First-principles data

Q: What does HSE06 + spin-orbit coupling give for PtS2 [R-3m]?
A: The undoped Seebeck coefficient (900 K) is -522 μV/K.

Task: estimate the r2SCAN result for RbIn(SeO$_{3}$)$_{2}$ [#62].
Answer: rms displacement along one axis at 298 K (Rb) 0.141 Å, rms displacement along one axis at 298 K (In) 0.092 Å, rms displacement along one axis at 298 K (Se) 0.098 Å and rms displacement along one axis at 298 K (O) 0.127 Å